Simulation summary

Calculations on Ca10Bi4O3 (space group I4/mmm) with derived from Eliashberg theory (on r2SCAN's linear response, with PBEsol's spin-orbit correction) yield a thermodynamic critical field H$_c$ at 0 K of 0 mT.